{"formula": "lithium holmium cadmium phosphide (LiHoCdP2)", "sg": "P4/nmm", "xc": "r2SCAN meta-GGA", "volume of the unit cell [Å³]": 202.8, "number of atoms in the cell": 10}
{"formula": "thorium manganese germanide (ThMnGe)", "sg": "P4/nmm", "xc": "r2SCAN meta-GGA", "volume of the unit cell [Å³]": 129.6, "number of formula units Z": 2}